Calculated properties

| compound | space group | case | method | result |
|---|---|---|---|---|
| Li6Ca2Rh6As7 | P-6 | - | r2SCAN+rVV10 | atomic volume 16 Å³ per atom |
| Y6TeO12 | R-3 | - | DFT-r2SCAN | Raman shift of the strongest line 702 cm-1; percentage of the total Raman spectral area in the strongest line 39; scattering efficiency per unit path length and solid angle of the strongest Raman peak 180 ×10⁻⁹ per cm per sr; Raman scattering efficiency integrated over the whole spectrum 470 ×10⁻⁹ per cm per sr; Tr(ε∞)/3 3.86 |
| Li4Np3VSe8 | R-3m | - | DFT-r2SCAN | electric field gradient (EFG) Vzz at vanadium nuclei -1.17 ×10²¹ V/m²; quadrupole asymmetry parameter for vanadium 0.00; size of the V NMR quadrupolar coupling CQ 1.47 MHz; frequency of the uppermost V NQR line 0.315 MHz |
| normal spinel magnesium indium sulfide | - | (311) slab | DFT-r2SCAN | r2SCAN-calculated energy of nondissociative adsorption of H2 -0.20 eV |
| C12H7Cl4NO2S | P-1 | - | r2SCAN+rVV10 | size of the S NMR quadrupolar coupling CQ 8.03 MHz; frequency of the uppermost S NQR line 4.03 MHz |
| Ag6BiF12 | P-1 | (010) slab, top layer a half-occupied layer of F, then Ag, a half-occupied layer of F and Ag | DFT-r2SCAN | mean of the two principal surface stresses (tension positive) 0.2 N/m |
| Rb2MnSnO4 | I-4 | - | r2SCAN+U | hole eff. mass (ab plane) 14 m_0; c-axis hole effective mass 5.7 m_0 |
| Y2Mg2Ge3 | C2/m | - | DFT-r2SCAN | Bader partial charge averaged over Y sites 1.68 e; Bader partial charge averaged over Mg sites 1.52 e; Bader partial charge averaged over Ge sites -2.13 e |
| ZrNbFe | Amm2 | - | DFT-r2SCAN | plasma frequency 1.62 eV; rms band velocity at the Fermi level 1.46 ×10⁵ m/s; electrical resistivity times electron MFP 29.8 ×10⁻¹⁶ Ω m²; lowest plasma frequency ωp 0.88 eV; maximum Drude plasma frequency 1.91 eV; product of bulk resistivity and mean free path (ρ0λ) along the optimal axis 21.6 ×10⁻¹⁶ Ω m² |
| C8H12F6N4O6S2Zn | P-1 | - | DFT-HSE06 | calculated direct band gap 6.24 eV; calculated band gap with SOC 6.24 eV |
| AuCu5Sn2 | Pmm2 | - | DFT-r2SCAN | formation enthalpy 0.0 eV atom⁻¹ |
| KCaAs | P4/nmm | - | DFT-r2SCAN | static k value 14 |